Simulation summary

## orthorhombic Na₂SrCl₄ [Cmc2₁, no. 36]
r2SCAN meta-GGA results
density: 2.61 g/cm³
cohesive energy: 3.71 eV/atom

## orthorhombic Sr₃SiO [Pnma, no. 62]
r2SCAN+rVV10 results
density: 4.02 g/cm³
energy above competing phases: -24 meV/atom
cohesive energy: 4.23 eV/atom

## Cr2IrB2 [Cmcm]
r2SCAN meta-GGA results
density: 10.6 g/cm³

## BaSn2AsN [P-1]
r2SCAN meta-GGA results
density: 4.61 g/cm³
energy above competing phases: 68 meV/atom
cohesive energy: 3.74 eV/atom
states at Fermi level: 0.08 per eV per atom